First-principles data

r2SCAN gives a film of amorphous Ta₂Ti₂O₉ on 1L-MoS₂ (remark: a learned potential made the glass; this method failed its lab check) a dielectric layer mass density of 5.246 g cm⁻³ and an electronic contribution to the insulator's dielectric constant of 4.205.

r2SCAN gives amorphous Ta0.9Si0.1O2.45 on GaN (remark: a learned potential made the glass) a dielectric layer mass density of 6.318 g cm⁻³ and an electronic contribution to the insulator's dielectric constant of 3.670.

r2SCAN gives a film of amorphous yttrium oxide on InGaP₂ (remark: a learned potential made the glass; this method failed its lab check) a dielectric layer mass density of 4.997 g cm⁻³ and an electronic contribution to the insulator's dielectric constant of 3.810.

r2SCAN predicts that a film of amorphous Sc₀.₈Mg₀.₂O₁.₄ on 4H-SiC (remark: a learned potential made the glass) has a dielectric layer mass density of 3.47 g cm⁻³ and an electronic contribution to the insulator's dielectric constant of 3.89.